Calculations on BaSn₂O₃ (Pca2₁, No. 29) with r²SCAN+rVV10 yield a cell volume V (Z = 4) of 470.2 Å³.